r2SCAN gives cubic Gd$_2$O$_3$ (T/K = 300) an isotopically pure lattice thermal conductivity of 11 W/(m K), a lattice thermal conductivity in 100 nm grains of 5.0 W/(m K), an isochoric heat capacity of 2.20 MJ/(m³ K) and a heat capacity weighted anharmonic linewidth percent of frequency of 1.5. r2SCAN gives La$_3$Al$_5$S$_{12}$ (Ia$\bar{3}$d) (T/K = 300) an isotopically pure lattice thermal conductivity of 3.7 W/(m K), an isochoric heat capacity of 1.67 MJ/(m³ K), a heat capacity weighted anharmonic linewidth percent of frequency of 1.5 and a cubic forces at classical thermal displacements percent of harmonic of 18. r2SCAN predicts that cubic Zr$_3$N$_4$ (T/K = 300) has an isotopically pure lattice thermal conductivity of 7.9 W/(m K), an isochoric heat capacity of 2.82 MJ/(m³ K), a heat capacity weighted anharmonic linewidth percent of frequency of 1.5 and a cubic forces at classical thermal displacements percent of harmonic of 10. r2SCAN gives Ca$_3$Al$_2$Ge$_3$O$_{12}$ garnet (T/K = 600) an isotopically pure lattice thermal conductivity of 5.3 W/(m K), an isochoric heat capacity of 3.39 MJ/(m³ K), a heat capacity weighted anharmonic linewidth percent of frequency of 2.7 and a cubic forces at classical thermal displacements percent of harmonic of 20.